First-principles data

Crystal  Symmetry  Case  Method  Result
rhombohedral NaInO2 (sodium indium oxide)  R-3m  -  PBEsol  arithmetic mean of the Voigt and Reuss shear moduli 58.17 GPa; aggregate Young's modulus Y (VRH) 145.8 GPa; elastic stiffness constant C11 221.2 GPa; elastic stiffness constant C12 74.92 GPa; elastic stiffness constant C13 44.76 GPa
rhombohedral NaYS2 (sodium yttrium sulfide)  R-3m  under 0.5 GPa pressure  PET-OMAD-S (machine-learned potential)  arithmetic mean of the Voigt and Reuss shear moduli 35.72 GPa; aggregate Young's modulus Y (VRH) 87.46 GPa; elastic stiffness constant C11 108.3 GPa; elastic stiffness constant C12 30.58 GPa; elastic stiffness constant C13 28.32 GPa; elastic stiffness constant C33 87.56 GPa